According to full matrix elements in PBEsol, on HSE06's bands, CuAl3P2Se2 in P-4m2 has a hole mobility from full matrix elements of 52 cm²/(V s).

According to full matrix elements in PBEsol, on HSE06's bands, ZrIrSb in F-43m (carriers: holes) has a hole mobility from full matrix elements of 160 cm²/(V s).

At the full matrix elements in PBEsol, on HSE06's bands level, zinc-blende CdSe in F-43m shows a hole mobility from full matrix elements of 64 cm²/(V s).

According to full matrix elements in PBEsol, on HSE06's bands, chalcopyrite copper aluminum disulfide has a hole mobility from full matrix elements of 62 cm²/(V s).